Calculated properties

According to PBE+D3, ilmenite-type magnesium titanate has a G$_{iso}$ of 88.7 GPa, an E (polycrystalline average) of 227 GPa, an effective isotropic Poisson ratio of 0.278, a C$_{11}$ of 325 GPa, a C$_{12}$ of 140 GPa and a C$_{13}$ of 89.0 GPa.
According to DFT (r2SCAN), orthorhombic NaLa$_{4}$AuO$_{8}$ (Cmmm) has a distance to the convex hull of 0.0 meV atom⁻¹, an E$_{coh}$ of 6.01 eV per atom, a calculated density of 7.08 g/cm³ and a formation energy with SOC of -2.948 eV per atom.
According to hybrid DFT (HSE06), EuNiO3 (Pnma) has a calculated energy gap for one spin direction of 4.07 eV.
According to DFT (LDA), tetragonal Mg$_{4}$Pd$_{3}$In (P4/mmm) has a near-Fermi-level density of states (DOS, window half-width ≈ 0.2 eV) of 0.360 states/eV per atom.
At the DFT (r2SCAN) level, monoclinic BaZnGaF$_{7}$ (P2$_{1}$/c) shows a m$_{h}$* (⊥ bc plane) of 44 m0.
At the DFT (r2SCAN) level, Sr3Mg3In8 (Immm) shows a lightness in the CIE L*a*b* color space of 85, an a* of -1, a b* of -2 and a colour coordinate C* (CIELAB) of 2.
According to r²SCAN+U, trigonal BaMnAsO$_{6}$ (P312) has a main component V$_{zz}$ of the EFG tensor at Ba of -17.6 ×10²¹ V/m², a Ba-site field-gradient asymmetry parameter of 0.00, a magnitude of the Ba quadrupole coupling constant of 100 MHz, a position of the highest-frequency peak in the barium NQR spectrum of 50.2 MHz, a main component V$_{zz}$ of the EFG tensor at Mn of -1.84 ×10²¹ V/m² and a Mn-site field-gradient asymmetry parameter of 0.00.
At the r²SCAN+rVV10 shifted to the HSE06 gap level, C16H22N2O4S (P1) shows a refractive index at 589 nm for light polarized at 55° to a of 1.61, a n (λ = 589 nm, E at 39° to c) of 1.72 and a refractive index at 589 nm for light polarized at 37° to a of 2.64.
At the r²SCAN+rVV10 level, HgCd2Te2Se (Cmc21) shows a modulus of rigidity (G) of 13 GPa and a modulus of elasticity of 36 GPa.
At the r²SCAN+U+rVV10 level, cubic Rb$_{2}$NiCl$_{6}$ (Fm$\bar{3}$m) shows an enthalpy of formation of -1.3 eV per atom.
According to r²SCAN+rVV10, rhombohedral AlTe (aluminum monotelluride) (R$\bar{3}$m) has an electron effective mass m* of 0.42 m0.
According to r²SCAN shifted to the HSE06 gap, monoclinic LiBiW$_{2}$O$_{8}$ (P2/c) has a refractive index at 589 nm for light polarized at 7° to a of 2.28, a refractive index n along [010] at λ = 589 nm of 2.29 and a n (λ = 589 nm, E nearly ⊥ ab) of 2.44.